With r²SCAN, we obtain for Ti2CrIr2PdAl2 in P-4m2 a volume of the conventional unit cell of 113.4 Å³ and a number of atoms in the cell of 8.